Computed values

Within r²SCAN, In₄As₂NP in #8 (+3% uniaxial strain along [001]) is found to have a longest center-to-vertex distance in the As coordination polyhedron of 2.739 Å and a mean transverse strain ε_trans of -0.865 %.